{"formula": "K2WBr3Cl3", "sg": "Fmm2", "xc": "DFT-PBE", "volume of the conventional unit cell [Å³]": 1084, "number of formula units Z": 4}